1. MnP-type PtGe, +1.5% (100) biaxial strain: vdW-DF2 DOS within ~0.2 eV of EF 0.413 states/eV per atom, strain energy 2.467 meV per atom, average of the two in-plane principal stresses (tension taken as positive) 1.191 GPa
2. Lu4SnN2S (space group P-6m2): r2SCAN+SOC DOS within ~0.2 eV of EF 0.272 states/eV per atom
3. Ag2CuAsTe4 (space group I-4), +1% biaxial strain in the (110) plane: r2SCAN+D3(BJ)-ATM+SOC DOS within ~0.2 eV of EF 0.216 states/eV per atom
4. ordered CaGa1.5Al0.5 (space group Cm), (010)-oriented surface, film 6.7 angstroms in thickness: OFR2 (remark: doubtful) DOS within ~0.2 eV of EF 0.540 states/eV per atom
5. TiHfB2 (space group Amm2): LDA DOS within ~0.2 eV of EF 0.596 states/eV per atom, average electron speed at the Fermi level 3.540 10⁵ m/s
6. TaO (space group P4/nmm), -1.2% uniaxial strain along [001]: HSE06 DOS within ~0.2 eV of EF 0.537 states/eV per atom, average electron speed at the Fermi level 4.651 10⁵ m/s
7. Rh2Co3Ni (space group C2/m), -1% strain applied along the [001] axis: HSE06 DOS within ~0.2 eV of EF 0.322 states/eV per atom, spin polarization ratio near the Fermi energy -20.76 %, maximum local spin moment 2.303 Bohr magnetons
8. TiPtSi (space group P63mc): rev-vdW-DF2 DOS within ~0.2 eV of EF 0.336 states/eV per atom, relative total energy (F-43m phase taken as zero) 26.62 meV per atom
9. V8Au (space group I4/mmm), -1% strain applied along the [001] axis: r2SCAN DOS within ~0.2 eV of EF 0.947 states/eV per atom, strain energy 0.838 meV per atom, stress along the uniaxial loading direction (positive for tension) -1.881 GPa
10. IrCo4Al5 (space group Cmmm), (100)-oriented surface, film 8.1 angstroms in thickness: PBEsol DOS within ~0.2 eV of EF 0.708 states/eV per atom
11. ScAuAg (space group I4mm): LDA DOS within ~0.2 eV of EF 0.361 states/eV per atom, average electron speed at the Fermi level 5.467 10⁵ m/s
12. IrRh2Ni2Al5 (space group R3m), (11-20) surface, 4.2 Å film: PBEsol DOS within ~0.2 eV of EF 0.527 states/eV per atom
13. HgI (space group Cmme): rVV10 DOS within ~0.2 eV of EF 0.872 states/eV per atom, average electron speed at the Fermi level 3.197 10⁵ m/s
14. Zn4GaSn (space group Pmmm): r2SCAN+SOC DOS within ~0.2 eV of EF 0.310 states/eV per atom
15. TiVN2 (space group R-3m), +2.4% uniaxial strain along [11-20], other dimensions held: WC DOS within ~0.2 eV of EF 0.567 states/eV per atom, average electron speed at the Fermi level 4.467 10⁵ m/s
16. PbGe (space group Imm2), keeping the SnGe lattice: r2SCAN DOS within ~0.2 eV of EF 0.096 states/eV per atom
17. NiFe (space group P4/nmm): PBEsol DOS within ~0.2 eV of EF 0.943 states/eV per atom, average electron speed at the Fermi level 2.988 10⁵ m/s, spin polarization ratio near the Fermi energy -20.71 %, maximum local spin moment 2.362 Bohr magnetons; vs experimental value: Fe0.5Ni0.5 (alloy, Fm-3m): ordered moment = 2.54 μB (single crystal, for Fe, 300 K, disordered, neutron scattering)
18. BaHfP2 (space group R-3m): HSE06 DOS within ~0.2 eV of EF 0.086 states/eV per atom, shear modulus (VRH average) 49.69 GPa, Young's modulus (Voigt–Reuss–Hill average) 122.7 GPa, elastic stiffness c11 132.6 GPa, elastic stiffness c12 36.35 GPa, elastic stiffness c13 50.80 GPa
19. SrSc3Zn2 (space group P4/mmm): HSE03+SOC DOS within ~0.2 eV of EF 1.017 states/eV per atom
20. Y3Ir2Pd (space group P4/mmm): WC (remark: doubtful) DOS within ~0.2 eV of EF 0.489 states/eV per atom
21. CaZn (space group Cmcm), under +3.6% shear between [100] and [010]: BEEF-vdW DOS within ~0.2 eV of EF 0.832 states/eV per atom, strain energy 1.613 meV per atom, stress in shear 0.524 GPa
22. Ir2Co (space group C2/m), (100)-oriented surface, film 4.7 angstroms in thickness: r2SCAN DOS within ~0.2 eV of EF 0.965 states/eV per atom, spin polarization ratio near the Fermi energy -20.74 %, maximum local spin moment 2.043 Bohr magnetons
23. In2AlP3 (space group P-3m1): r2SCAN DOS within ~0.2 eV of EF 0.442 states/eV per atom, direction-averaged ωp 5.132 eV, in-plane Drude plasma frequency 5.018 eV, Drude ħω_p (c-axis component) 5.353 eV, ρ0λ averaged over transport directions 13.12 10⁻¹⁶ Ω m², in-plane ρλ product 13.55 10⁻¹⁶ Ω m²
24. ordered TaAs0.5P0.5 (space group R3m): HSE06 DOS within ~0.2 eV of EF 0.455 states/eV per atom, average electron speed at the Fermi level 5.435 10⁵ m/s
25. Li2CaAg2P2 (space group R-3m): GAM DOS within ~0.2 eV of EF 0.068 states/eV per atom
26. YMnFeGe2 (space group I-4m2), -0.75% (001) biaxial strain: HSE06 DOS within ~0.2 eV of EF 0.393 states/eV per atom, spin polarization ratio near the Fermi energy -20.25 %, maximum local spin moment 3.545 Bohr magnetons
27. VHfS3Se (space group P3m1): LDA (VWN) DOS within ~0.2 eV of EF 0.327 states/eV per atom, spin polarization ratio near the Fermi energy 63.19 %, maximum local spin moment 1.011 Bohr magnetons
28. Co2Fe3Ni2 (space group R3m): r2SCAN DOS within ~0.2 eV of EF 0.882 states/eV per atom, spin polarization ratio near the Fermi energy -70.69 %, maximum local spin moment 2.819 Bohr magnetons
29. La4As2SSe2 (space group C2/m), +2% uniaxial deformation along [010], cell otherwise fixed: r2SCAN DOS within ~0.2 eV of EF 0.303 states/eV per atom, strain energy 3.204 meV per atom, stress along the uniaxial loading direction (positive for tension) 1.804 GPa
30. Ca2PdSn (space group P4/mmm): r2SCAN+SOC (remark: doubtful) DOS within ~0.2 eV of EF 0.327 states/eV per atom, average electron speed at the Fermi level 7.981 10⁵ m/s
31. NiCu5 (space group P-3m1), (11-20)-oriented surface, film 6.3 angstroms in thickness: HSE06 DOS within ~0.2 eV of EF 0.214 states/eV per atom, spin polarization ratio near the Fermi energy -2.98 %, maximum local spin moment 0.979 Bohr magnetons
32. Zr2TiNbN4 (space group P-6m2), (11-20)-oriented surface, film 6.1 angstroms in thickness: r2SCAN DOS within ~0.2 eV of EF 0.383 states/eV per atom